(NbₓCr₁₋ₓ)₂AlC (x = 0.75) [P6₃/mmc], random alloy | DFT (r2SCAN) | energy of mixing 47.0 meV/atom | Ω (regular solution model) 0.501 eV per shared site | D_calc 6.08 g/cm³ | departure of the cell volume from Vegard's law (positive if larger) 2.0 %
LaCuₓAl₁₋ₓO₃ (x = 0.5) [R3̄c], random alloy | DFT (r2SCAN) | energy of mixing 25.2 meV/atom | Ω (regular solution model) 0.504 eV per shared site | total spin moment per atom 0.00 μ_B/atom | D_calc 6.86 g/cm³ | departure of the cell volume from Vegard's law (positive if larger) 0.4 %
VₓTi₁₋ₓN (x = 0.25) [Fm3̄m], random alloy | DFT (r2SCAN) | energy of mixing -9.9 meV/atom | Ω (regular solution model) -0.105 eV per shared site | D_calc 5.55 g/cm³ | departure of the cell volume from Vegard's law (positive if larger) 0.4 %
Mo0.5W1.5B [I4/mcm], random alloy | DFT (r2SCAN) (remark: The cell didn't keep the structure that is given, since the atoms of one kind of site moved 0.16 Å together, so its values are those of a distorted form) | energy of mixing -6.4 meV/atom | Ω (regular solution model) -0.051 eV per shared site | D_calc 15.13 g/cm³ | departure of the cell volume from Vegard's law (positive if larger) 0.1 %
Cu₃AsS₁.₅Se₂.₅ [I4̄2m], random alloy | DFT (r2SCAN) | energy of mixing 6.1 meV/atom | Ω (regular solution model) 0.052 eV per shared site | D_calc 5.27 g/cm³ | departure of the cell volume from Vegard's law (positive if larger) 0.0 %
Sr4Hf1.857Ti1.143O10 [I4/mmm], random alloy | DFT (r2SCAN) | energy of mixing 0.8 meV/atom | Ω (regular solution model) 0.020 eV per shared site | D_calc 6.39 g/cm³ | departure of the cell volume from Vegard's law (positive if larger) -0.3 %
(TiₓNb₁₋ₓ)₂GaC (x = 0.75) [P6₃/mmc], random alloy | DFT (r2SCAN) | energy of mixing -15.5 meV/atom | Ω (regular solution model) -0.166 eV per shared site | D_calc 6.01 g/cm³ | departure of the cell volume from Vegard's law (positive if larger) -0.1 %
BaFeIrP2 [I4/mmm], random alloy | DFT (r2SCAN) | energy of mixing 7.7 meV/atom | Ω (regular solution model) 0.077 eV per shared site | D_calc 7.70 g/cm³ | departure of the cell volume from Vegard's law (positive if larger) -1.8 %
CdₓMg₁₋ₓTe (x = 0.629) [F4̄3m], random alloy | r²SCAN+rVV10 | energy of mixing 2.1 meV/atom | Ω (regular solution model) 0.018 eV per shared site | D_calc 5.04 g/cm³ | departure of the cell volume from Vegard's law (positive if larger) -0.1 %
VₓCr₁₋ₓB₂ (x = 0.5) [P6/mmm], random alloy | DFT (r2SCAN) | energy of mixing 9.5 meV/atom | Ω (regular solution model) 0.114 eV per shared site | D_calc 5.18 g/cm³ | departure of the cell volume from Vegard's law (positive if larger) 0.4 %
Cu0.625Ag0.375AlSe2 [I-42d], random alloy | DFT (r2SCAN) | energy of mixing 8.8 meV/atom | Ω (regular solution model) 0.151 eV per shared site | D_calc 4.85 g/cm³ | departure of the cell volume from Vegard's law (positive if larger) -0.1 %
YTiₓV₁₋ₓO₃ (x = 0.375) [Pnma], random alloy | r²SCAN+U | energy of mixing -6.9 meV/atom | Ω (regular solution model) -0.148 eV per shared site | total spin moment per atom 0.32 μ_B/atom | D_calc 5.42 g/cm³ | departure of the cell volume from Vegard's law (positive if larger) 0.2 %
GaₓAl₁₋ₓAs (x = 0.364) [F4̄3m], random alloy | DFT (r2SCAN) | energy of mixing 3.0 meV/atom | Ω (regular solution model) 0.026 eV per shared site | D_calc 4.27 g/cm³ | departure of the cell volume from Vegard's law (positive if larger) 0.0 %
Y5Si2.25In0.75 [P63/mcm], random alloy | DFT (r2SCAN) | energy of mixing 12.9 meV/atom | Ω (regular solution model) 0.183 eV per shared site | D_calc 4.76 g/cm³ | departure of the cell volume from Vegard's law (positive if larger) 0.1 %
GeS₁₋ₓSeₓ (x = 0.625) [Pnma], random alloy | r²SCAN+rVV10 | energy of mixing 4.1 meV/atom | Ω (regular solution model) 0.035 eV per shared site | D_calc 4.89 g/cm³ | departure of the cell volume from Vegard's law (positive if larger) 0.5 %
CdSe₁₋ₓOₓ (x = 0.068) [P6₃mc], random alloy | r²SCAN+rVV10 | energy of mixing 18.5 meV/atom | Ω (regular solution model) 0.581 eV per shared site | D_calc 5.69 g/cm³ | departure of the cell volume from Vegard's law (positive if larger) -0.3 %
CrₓTi₁₋ₓN (x = 0.25) [Fm3̄m], random alloy | DFT (r2SCAN) | energy of mixing 36.1 meV/atom | Ω (regular solution model) 0.385 eV per shared site | D_calc 5.59 g/cm³ | departure of the cell volume from Vegard's law (positive if larger) 0.3 %
BaZr0.095Ti0.905O3 [Pm-3m], random alloy | DFT (r2SCAN) (remark: The cell didn't keep the structure that is given, since the atoms of one kind of site moved 0.13 Å together, so its values are those of a distorted form) | energy of mixing -6.3 meV/atom | Ω (regular solution model) -0.368 eV per shared site | D_calc 5.97 g/cm³ | departure of the cell volume from Vegard's law (positive if larger) 2.0 %
Ca0.25Sr0.75V4O9 [P4/n], random alloy | r²SCAN+U | energy of mixing 1.8 meV/atom | Ω (regular solution model) 0.134 eV per shared site | total spin moment per atom 0.00 μ_B/atom | D_calc 3.87 g/cm³ | departure of the cell volume from Vegard's law (positive if larger) -0.5 %
Nb₃Te₀.₇₅Sb₀.₂₅ [Pm3̄n], random alloy | DFT (r2SCAN) | energy of mixing -6.3 meV/atom | Ω (regular solution model) -0.134 eV per shared site | D_calc 9.19 g/cm³ | departure of the cell volume from Vegard's law (positive if larger) -0.2 %
Co2Fe0.75Zr0.25Al [Fm-3m], random alloy | DFT (r2SCAN) | energy of mixing 45.1 meV/atom | Ω (regular solution model) 0.961 eV per shared site | total spin moment per atom 1.00 μ_B/atom | D_calc 7.27 g/cm³ | departure of the cell volume from Vegard's law (positive if larger) 0.0 %
Ru0.5Re0.5 [P63/mmc], random alloy | DFT (r2SCAN) | energy of mixing -64.7 meV/atom | Ω (regular solution model) -0.259 eV per shared site | D_calc 16.94 g/cm³ | departure of the cell volume from Vegard's law (positive if larger) -0.1 %
PbₓLa₁₋ₓS (x = 0.5) [Fm3̄m], random alloy | r²SCAN+rVV10 | energy of mixing 54.5 meV/atom | Ω (regular solution model) 0.436 eV per shared site | D_calc 6.36 g/cm³ | departure of the cell volume from Vegard's law (positive if larger) 4.2 %
(YₓLu₁₋ₓ)₂O₃ (x = 0.625) [Ia3̄], random alloy | DFT (r2SCAN) | energy of mixing 2.7 meV/atom | Ω (regular solution model) 0.029 eV per shared site | D_calc 6.63 g/cm³ | departure of the cell volume from Vegard's law (positive if larger) 0.0 %